Simulation summary

tetragonal O₆Os₂Ra (space group P4₁2₁2, tetragonal)
functional: r2SCAN meta-GGA
net magnetization: 0.0 μB per atom

triclinic Hg₂I₆Pt (space group P1̄, triclinic)
functional: HSE06 hybrid DFT
calculated VBM–CBM gap: 1.9 eV

(110) zircon-type LuO₄P surface, slab thickness = 4.8 Å
functional: DFT (PBEsol)
surface formation energy: 1.0 J/m^2

CrTiOBr7 (space group Fmm2)
functional: DFT (PBE)
E_form: -1.0 eV atom⁻¹